Calculated properties

* Ta2GeC [P3m1]: DFT (PBE) unit-cell volume 68.66 Å³, number of atoms in the cell 4, volume per atom 17.16 Å³